compound	space group	case	method	remark	result	measured
ZnInGa	P4/nmm	-	DFT (r2SCAN)	-	elastic constant C11 79.4 GPa; elastic constant C12 42.0 GPa; elastic constant C13 43.8 GPa; elastic constant C33 83.5 GPa; elastic constant C44 9.9 GPa; elastic constant C66 8.7 GPa	-
SrNiF6	R-3	-	r2SCAN+U shifted to the HSE06 gap	-	refractive index in the long-wavelength limit 1.67; electronic contribution to the dielectric constant 2.80; refractive index n (λ = 589 nm) 1.71; double refraction at long wavelengths 0.008; optical birefringence at 589 nm 0.010; Abbe number Vd 22	-
Cu3PtO6	R3	at 600 K	DFT (r2SCAN)	-	50% thermal conductivity accumulation frequency at 100 nm grain size 83 1/cm; 90% thermal conductivity accumulation frequency at 100 nm grain size 208 1/cm	-
CoAl3O6	R3	-	hybrid DFT (HSE06)	-	computed energy gap 4.8 eV	-
tavorite LVPF	-	-	r2SCAN+U	-	m*_DOS (electrons) 7.5 mₑ; effective DOS Nc (T = 300 K) 5.1e+20 per cm³; spacing of the two lowest conduction bands in the spin channel of the CBM 0.09 eV; energy of the opposite-spin conduction band minimum above the CBM 1.28 eV; effective mass of holes 6.5 mₑ; hole DOS mass mdh 5.0 mₑ	-
cubic GeTe(100) on top of BiSe2(100)	-	-	r2SCAN+rVV10	-	ideal work of separation 0.48 J/m²; shortest interatomic distance across the interface 2.71 Å	-
LaNiRhSnAs	P4/nmm	-	DFT (r2SCAN)	-	Rh 4d PDOS per atom integrated over occupied states 8.5; occupied Rh 4d band centre relative to EF -2.48 eV; Sn 5s PDOS per atom integrated over occupied states 1.3; occupied Sn 5s band centre relative to EF -8.04 eV; Sn 5p PDOS per atom integrated over occupied states 2.6; occupied Sn 5p band centre relative to EF -3.47 eV	-
junction between BaTiO3 and K0.5Ag0.5NbO3 (substrate: BaTiO3(001))	-	-	a dielectric-dependent hybrid+SOC	this method failed a lab check: barrier for electrons	conduction-band offset (K0.5Ag0.5NbO3 minus BaTiO3) -0.360 eV	-
PrHo3S6	P21/m	-	DFT (r2SCAN)	4f levels left out	computed energy gap 1.3 eV	-
AgMgAsS4	I-4	-	BEEF-vdW	-	lowest optical-branch frequency at the BZ center (negative for an imaginary mode) 54.60 1/cm	-
SmSbTe	P4/nmm	-	r2SCAN+rVV10	-	bare intraband plasma frequency ħω_p 4.23 eV; smallest eigenvalue of the unscreened plasma frequency tensor 1.06 eV; lowest plasmon excitation energy 16.08 eV; solar absorptance of an opaque sample 52 %; visible light transmission (VLT) through a 10 nm film 52 %; hyperbolic window width 0.49 eV	-
ErMg2 Laves phase	-	(0001) face, half a layer of Mg termination above Er	DFT (r2SCAN)	-	shift of the outer Mg atoms toward the vacuum, relative to the slab midplane -0.15 Å	-
K5Pb3As3	Pnma	-	r2SCAN+rVV10	-	E_f -0.5 eV atom⁻¹	-
Li3SmBi2	P-3m1	-	r2SCAN+SOC	The undoped crystal's own electrons and holes change the coefficient by 10 μV/K or more up to 10²⁰ per cm³ at 300 K, up to 10²⁰ at 600 K and up to 10²⁰ at 900 K, and the second set's often at heavier doping and lower temperature too. Those values, of which some even have their sign reversed, hang on the overlap, and on giving electrons and holes the same relaxation time. r2SCAN can close a real gap. In the DFT code and without spin-orbit coupling, HSE06 gives these bands no gap	Seebeck tensor component Saa at 300 K without doping -22 μV/K; Seebeck tensor component Saa at 600 K without doping -38 μV/K; Seebeck tensor component Saa at 900 K without doping -44 μV/K; Seebeck coefficient along c at zero doping and T = 300 K 3 μV/K; Seebeck coefficient along c at zero doping and T = 600 K 12 μV/K; Seebeck coefficient along c at zero doping and T = 900 K 27 μV/K	-
paraelectric strontium bismuth tantalum oxide	I4/mmm	-	hybrid DFT (HSE06)	-	computed Eg^dir 4.12 eV; computed band gap with SOC 3.16 eV	SrBi2Ta2O9 (Cmc21): band gap = 3.94 eV (photoconductivity)
C11H8N2OPbS	P-1	-	r2SCAN+rVV10	-	Pb 6p PDOS per atom integrated over occupied states 1.1; centroid of the occupied Pb 6p PDOS (E_VBM = 0) -3.75 eV; C 2p PDOS per atom integrated over occupied states 2.7; centroid of the occupied C 2p PDOS (E_VBM = 0) -5.25 eV; O 2p PDOS per atom integrated over occupied states 4.7; centroid of the occupied O 2p PDOS (E_VBM = 0) -4.20 eV	-
TaRh3	P63/mmc	(0001) face, film thickness 19.9 Å	BEEF-vdW	doubtful: it includes the strain energy of another functional's geometry	E_surf 2.4 J/m²	-
KCdPS4	I-4	-	hybrid DFT (HSE06)	-	computed energy gap 3.8 eV	-
gamma-elemental nitrogen	-	P = 2 GPa	rVV10	doubtful: two programs disagree under rVV10	mean atomic volume 16 Å³/atom	-
MnHfF6	Fm-3m	-	r2SCAN+U	-	magnitude of ms(Mn) with SOC 4.28 μ_B	-
tetragonal double perovskite barium yttrium tantalate	-	V_O, reduced coordinates (0, 0, 0.26), position 4e	r2SCAN with HSE06 band edges	further charges may be stable	zero-phonon line energy E_ZPL for capture of a hole by the defect with charge +1 3.50 eV; average phonon energy for hole capture in charge state +1 51 meV; PL band maximum ħω_max for radiative capture of a VBM hole in charge state +1 2.54 eV	-
LiLuSn	P63mc	-	DFT (r2SCAN)	-	Lu 5d projected DOS at the Fermi level (states/eV per Lu atom) 0.38; Lu 4f projected DOS at the Fermi level (states/eV per Lu atom) 0.00; Sn 5s projected DOS at the Fermi level (states/eV per Sn atom) 0.003; Sn 5p projected DOS at the Fermi level (states/eV per Sn atom) 0.090	-
NiAs-type magnesium selenide	-	-	DFT (r2SCAN)	-	average electron effective mass 0.38 mₑ	-
InGaB2P4	Amm2	-	PET-MAD-S 1.6 (machine-learned potential)	-	bulk elastic modulus 107 GPa	-
Sr6Ga5N	R-3c	-	DFT (r2SCAN)	-	elastic shear modulus 25.0 GPa; E-modulus 61.6 GPa; Poisson ratio 0.23; mass density 4.45 g/cm3; bulk modulus (K) 38.4 GPa; elastic anisotropy index Aᵁ 0.27	density = 4.4 g/cm³ (trigonal, calculated from X-ray cell)
WMo3Se8	P-6m2	-	HSE06+D3	-	mean atomic volume 19 Å³/atom	-
Pb2MgF6	Fmmm	-	SevenNet-0 (machine-learned potential)	-	mean atomic volume 14 Å³/atom	-
Nb3Fe10Ga7	Immm	double counting: fixed, bands: r2scan, kelvin: 600	r2SCAN+DMFT at 600 K with a fixed double counting, paramagnetic	-	computed paramagnetic-phase band gap from dynamical mean-field theory 0.0 eV; DMFT long-time local moment along one axis in the paramagnetic state, maximum over sites 0.61 μ_B; maximum instantaneous local moment along a single axis (DMFT) 1.85 μ_B	-
orthorhombic perovskite CaVO3	-	-	r2SCAN+U	-	thermal pressure coefficient along the a axis at 300 K 5.1 MPa/K; ∂Pb/∂T at constant strain at 300 K 2.5 MPa/K; thermal pressure coefficient along the c axis at 300 K 5.6 MPa/K	-
Dy2Zn(SO4)2(TeO3)2	P-1	at 300 kelvin	DFT (r2SCAN)	-	phonon frequency at which cumulative κ_lat reaches 50% of the total 42 1/cm	-
HgCdS2	P21/m	-	r2SCAN+rVV10	-	E_f -0.4 eV atom⁻¹	-
DyPtGa	Pnma	-	DFT (r2SCAN)	-	dNN(Pt–Ga) 2.59 Å; dNN(Dy–Pt) 2.90 Å	-